Computed values

spinel CdMn2O4 by r2SCAN+U => vibrational entropy (50 K) 9.8 J/(mol K), vibrational entropy (100 K) 35.7 J/(mol K), vibrational entropy (200 K) 91.7 J/(mol K), vibrational entropy (298 K) 140.0 J/(mol K), vibrational entropy (600 K) 246.4 J/(mol K), vibrational entropy (1000 K) 331.8 J/(mol K)
HfTaMoO6 in P-31c by r2SCAN+U => vibrational entropy (50 K) 11.7 J/(mol K), vibrational entropy (100 K) 41.4 J/(mol K), vibrational entropy (200 K) 108.9 J/(mol K), vibrational entropy (298 K) 169.2 J/(mol K), vibrational entropy (600 K) 303.3 J/(mol K), vibrational entropy (1000 K) 412.2 J/(mol K)
SbS2 in C2/m by r2SCAN+rVV10 => vibrational entropy (50 K) 15.6 J/(mol K), vibrational entropy (100 K) 38.4 J/(mol K), vibrational entropy (200 K) 76.2 J/(mol K), vibrational entropy (298 K) 102.6 J/(mol K), vibrational entropy (600 K) 152.4 J/(mol K), vibrational entropy (1000 K) 190.2 J/(mol K)
AlTeS3 in P2_1/c by r2SCAN+rVV10 => vibrational entropy (50 K) 23.0 J/(mol K), vibrational entropy (100 K) 57.5 J/(mol K), vibrational entropy (200 K) 114.0 J/(mol K), vibrational entropy (298 K) 155.5 J/(mol K), vibrational entropy (600 K) 237.0 J/(mol K), vibrational entropy (1000 K) 299.5 J/(mol K)